Calculated properties

- Hf2B3 (Cmcm): r2SCAN meta-GGA net magnetic moment μ 0.00 μB/atom
- Cs2Mg2Te3 (C2/m): HSE06 hybrid DFT theoretical E$_{g}$ 2.53 eV
- tetragonal Ir$_{3}$MoTi$_{4}$ (I4/mmm, #139): OFR2 near-Fermi-level density of states (DOS, window half-width ≈ 0.2 eV) 0.538 states/eV per atom
- rhombohedral AlCu$_{2}$CoSc$_{4}$ (R$\bar{3}$m, #166): r2SCAN meta-GGA Cu quadrupolar coupling constant C$_{Q}$ (absolute value) 3.14 MHz, maximum copper nuclear quadrupole resonance (NQR) frequency 1.57 MHz, electric field gradient (EFG) V$_{zz}$ at aluminum nuclei -0.58 ×10²¹ V/m², EFG asymmetry parameter η at the Al site 0.00, Al quadrupolar coupling constant C$_{Q}$ (absolute value) 2.05 MHz, maximum aluminum nuclear quadrupole resonance (NQR) frequency 0.615 MHz
- triclinic Zr$_{6}$N$_{7}$Br (P1, #1), closely spaced dopants: rVV10 theoretical largest energy gap near the Fermi level 0.651 eV, theoretical occupied-unoccupied gap 0.000 eV
- LaPdPtIn2 (P4/nmm): r2SCAN meta-GGA D(E$_{F}$) with spin-orbit interaction 0.63 per eV per atom
- β-Ba3Ge4 (P42/mnm): r2SCAN meta-GGA number of electrons in occupied 5p states per Ba atom 6.0, barycentre of the filled part of the Ba 5p band referenced to the valence band edge E$_{v}$ -13.86 eV, number of electrons in occupied 4s states per Ge atom 1.6, barycentre of the filled part of the Ge 4s band referenced to the valence band edge E$_{v}$ -7.77 eV, number of electrons in occupied 4p states per Ge atom 3.3, barycentre of the filled part of the Ge 4p band referenced to the valence band edge E$_{v}$ -2.12 eV
- CsKZrS3 (C2/c), Nb on Zr's site, in the growth that favours it most: r²SCAN+rVV10 with HSE06 band edges formation energy at the VBM for charge state +1 -1.02 eV, formation energy at the VBM for charge state 0 0.68 eV, formation energy at the VBM for charge state -1 3.22 eV
- Ge(111)–Ni$_{2}$Si interface: r2SCAN meta-GGA specific interfacial energy 1.04 J m⁻²
- rhombohedral MnV$_{3}$Hf$_{2}$ (R$\bar{3}$m, #166): r2SCAN meta-GGA magnetisation μ$_{0M}$ 0.20 T, Fermi-level spin polarization -66 %
- monoclinic PdCaGe (P2$_{1}$/c, #14): HSE12s near-Fermi-level density of states (DOS, window half-width ≈ 0.4 eV) 0.325 states/eV per atom
- trigonal CaSiP$_{2}$O$_{8}$ (P$\bar{3}$, #147): r2SCAN meta-GGA energy above the convex hull 54 meV/atom, cohesive energy 5.77 eV/atom, crystallographic density D$_{x}$ 3.34 g/cm^3
- tetragonal Sn$_{6}$Co$_{4}$Hf (I$\bar{4}$2m, #121): r2SCAN meta-GGA average Bader volume per Hf atom 16.7 Å3, average Bader volume per Co atom 14.2 Å3, average Bader volume per Sn atom 21.3 Å3
- ScHfNiRh (F-43m): r2SCAN meta-GGA ε′(633 nm) -1.2, imaginary part of the dielectric function at 633 nm 10
- orthorhombic AlAg$_{2}$Sc$_{2}$ (Cmmm, #65): r2SCAN meta-GGA reflectance at a wavelength of 450 nm 49 %, reflectance at a wavelength of 550 nm 57 %, reflectance at a wavelength of 633 nm 60 %, reflectance at a wavelength of 650 nm 60 %
- SrAl2Se2S2 (Cccm): r²SCAN+rVV10 rms displacement of Se along the a axis at 298 K 0.093 Å, √⟨u_b²⟩ of Se at 298 K 0.119 Å, rms thermal displacement of Se atoms parallel to c at 298 K 0.094 Å, rms displacement of S along the a axis at 298 K 0.095 Å, √⟨u_b²⟩ of S at 298 K 0.096 Å, rms thermal displacement of S atoms parallel to c at 298 K 0.117 Å
- tetragonal MgCu$_{2}$SiSe$_{4}$ (I$\bar{4}$2m, #121), CB electrons: r²SCAN with spin–orbit coupling 600 K Seebeck coefficient when doped to 1e+18 carriers per cubic centimeter -358 μV K⁻¹, 600 K Seebeck coefficient when doped to 1e+19 carriers per cubic centimeter -175 μV K⁻¹, 600 K Seebeck coefficient when doped to 1e+20 carriers per cubic centimeter -68 μV K⁻¹
- tetragonal GaPt$_{4}$Mg$_{5}$ (P4/mmm, #123): r2SCAN meta-GGA (remark: elastically unstable) second-order elastic constant C$_{11}$ 78.6 GPa, second-order elastic constant C$_{12}$ 147 GPa, second-order elastic constant C$_{13}$ 95.0 GPa, second-order elastic constant C$_{33}$ 121 GPa, second-order elastic constant C$_{44}$ 76.3 GPa, second-order elastic constant C$_{66}$ 77.2 GPa
- 3C-SiC(110)–Ta$_{5}$Si$_{3}$ interface: r²SCAN with HSE06 band edges (remark: this method failed its lab check) Schottky barrier height for electrons 0.37 eV, Schottky barrier height for holes 1.86 eV
- monoclinic CdScO$_{5}$As (C2/c, #15): r2SCAN meta-GGA electric field gradient (EFG) V$_{zz}$ at arsenic nuclei 2.30 ×10²¹ V/m², EFG asymmetry parameter η at the As site 0.94, As quadrupolar coupling constant C$_{Q}$ (absolute value) 17.3 MHz, maximum arsenic nuclear quadrupole resonance (NQR) frequency 9.83 MHz
- trigonal RuGe$_{4}$ (P3$_{1}$21, #152): r2SCAN meta-GGA (remark: doubtful: the average over energy may be far from the value at the Fermi level itself, and can even change the other way) near-Fermi-level density of states (DOS, window half-width ≈ 0.4 eV) 0.399 states/eV per atom
- Ba5Bi3O11 (Amm2): r2SCAN meta-GGA K 72.7 GPa
- C8H5CoKO5 (C2/c): r²SCAN+rVV10 E$_{exf}$ per unit area 16.3 meV/Å², E$_{exfoliation}$ 17 meV/atom, monolayer IP 3.01 eV, 1L electron affinity 1.54 eV
- orthorhombic PdPTe (Pbcn, #60): r²SCAN+rVV10 shifted to the HSE06 gap theoretical blueshift of the absorption onset from the bandgap 0.36 eV, direct absorption onset at α = 10 μm⁻¹ 1.66 eV, direct optical absorption coefficient α at λ = 589 nm 43 per μm, theoretical maximum power conversion efficiency of a 0.5 μm thick solar cell from direct absorption 24.0 %
- monoclinic KSbO$_{2}$ (C2/c, #15): r2SCAN meta-GGA second-order elastic constant C$_{44}$ 16.1 GPa, second-order elastic constant C$_{55}$ 42.3 GPa, second-order elastic constant C$_{66}$ 16.2 GPa, second-order elastic constant C$_{15}$ -8.1 GPa, second-order elastic constant C$_{25}$ 1.1 GPa, second-order elastic constant C$_{35}$ -10.9 GPa
- orthorhombic Ga$_{4}$CuPtSr$_{2}$ (Amm2, #38): r2SCAN meta-GGA wavelength of the dip in R(λ) 490 nm, reflectance at the local minimum of the reflection spectrum 43 %
- InSe (C2/c): r²SCAN+rVV10 mean atomic volume 29.4 Å³/atom
- orthorhombic ZnSr$_{2}$F$_{6}$ (Cmce, #64), hole transport: r²SCAN with spin–orbit coupling (remark: The holes are so heavy that they may hop rather than move in bands, which the calculation assumes) (S²σ/τ)_max at T = 300 K 20 ×10¹⁰ W/(m K² s), (S²σ/τ)_max at T = 600 K 24 ×10¹⁰ W/(m K² s), (S²σ/τ)_max at T = 900 K 26 ×10¹⁰ W/(m K² s)
- chalcopyrite-ordered Ga$_{2}$SbAs: HSE06 with spin–orbit coupling intrinsic electrical conductivity divided by the relaxation time at 600 K 0.00020 ×10¹⁸ per Ω m s, intrinsic electrical conductivity divided by the relaxation time at 900 K 0.010 ×10¹⁸ per Ω m s
- cubic InZnCuLa (F$\bar{4}$3m, #216): r2SCAN meta-GGA ε′(633 nm) -12, imaginary part of the dielectric function at 633 nm 20
- ScCo2Sn (P63/mmc): r2SCAN meta-GGA number of electrons in occupied 3d states per Sc atom 2.0, occupied Sc 3d band centre relative to E$_{F}$ -2.07 eV, number of electrons in occupied 3d states per Co atom 7.9, occupied Co 3d band centre relative to E$_{F}$ -2.02 eV, number of electrons in occupied 5s states per Sn atom 1.4, occupied Sn 5s band centre relative to E$_{F}$ -8.39 eV
- HgInBF4 (C2/m): r²SCAN+rVV10 hole eff. mass (28° from ab-plane normal) 0.19 m₀, effective hole mass parallel to b 0.35 m₀, hole effective mass m$_{h}$* at 6° to the [10$\bar{1}$] axis 27 m₀